{"formula": "CuHf3S6", "sg": "P31m", "xc": "DFT-r2SCAN", "unit cell volume [Å³]": 207.1, "number of atoms in the cell": 10, "volume per atom [Å³]": 20.71}
{"formula": "LaPdSi", "sg": "Fdd2", "xc": "DFT-r2SCAN", "unit cell volume [Å³]": 537.6, "number of atoms in the cell": 24}
{"formula": "monoclinic GdTaO₃ (gadolinium tantalum oxide)", "sg": "P2₁", "xc": "DFT-r2SCAN", "unit cell volume (20 atoms) [Å³]": 259.0}
{"formula": "triclinic Ag₄P₃ (silver phosphide)", "sg": "P1̄", "xc": "r²SCAN+rVV10", "unit cell volume [Å³]": 1016, "number of formula units Z": 8}
{"formula": "rock-salt LaAs", "sg": "Fm-3m", "xc": "DFT-PBEsol", "unit cell volume (8 atoms) [Å³]": 228.1}
{"formula": "RbAg3Te2", "sg": "P-3m1", "xc": "DFT-PBEsol", "unit cell volume [Å³]": 206.0, "number of formula units Z": 1}
{"formula": "Mn2VS3", "sg": "R-3m", "xc": "r²SCAN+rVV10", "unit cell volume (hexagonal axes) [Å³]": 297.9, "number of atoms in the cell": 18}
{"formula": "hexagonal MoPb₂ intermetallic", "sg": "P6₂22", "xc": "DFT-PBEsol", "unit cell volume (Z = 3) [Å³]": 193.8}